Calculated properties

Compound & Symmetry & Method & Remark & Enthalpy of formation [eV per atom] & experimental value \\
\hline
FeGeF6 & P-1 & r2SCAN+U & - & -2.6 & - \\
Sn4Zn4Se7Te & P3m1 & PET-OMat-S (machine-learned potential) & - & -0.4 & - \\
HfPtSi & P-62m & rSCAN & doubtful: it includes the strain energy of another functional's geometry & -1.1 & - \\
trigonal In2BaH2 & P-3m1, #164 & PBEsol+D3(BJ) & - & -0.5 & - \\
Ti2MoC3 & Pnma & r2SCAN meta-GGA & - & -0.7 & - \\
tetragonal AlCdBO4 & I-4, #82 & r2SCAN meta-GGA & - & -2.5 & - \\
TaNb2Se5 & P21/c & r2SCAN+rVV10 & - & -1.0 & - \\
chalcopyrite copper gallium telluride & - & HSE06 hybrid DFT & - & -0.4 & formation enthalpy -168.2 kJ/mol \\